Simulation summary

Li2O6PaRu [R-3, rhombohedral]
functional: r²SCAN
unit cell volume (hexagonal axes, 30 atoms): 342.9 Å³

ordered Ge0.75Si0.25 [R3m, rhombohedral]
functional: PBEsol
unit cell volume (hexagonal axes, 12 atoms): 270.4 Å³
volume per atom: 22.53 Å³

InGa3Sb3As [P3m1]
functional: PET-OMat-S (machine-learned potential)
unit cell volume (8 atoms): 240.9 Å³
volume per atom: 30.11 Å³

rock salt lead telluride [Fm-3m, cubic]
functional: PBE
unit cell volume: 285.1 Å³
number of formula units Z: 4

AlIn2N6Sc3 [C2/m, monoclinic]
functional: PBEsol
unit cell volume: 269.0 Å³
number of formula units Z: 2

GeHgNa2SSe2Te [P1, triclinic]
functional: HISS
unit cell volume: 218.4 Å³
number of formula units Z: 1

Mg2O8V3 [C2/m, monoclinic]
functional: PBEsol
unit cell volume (Z = 2): 264.3 Å³
volume per atom: 10.17 Å³

InNdPt [P-62m, hexagonal]
functional: PBEsol
unit cell volume (Z = 3): 199.9 Å³
volume per atom: 22.21 Å³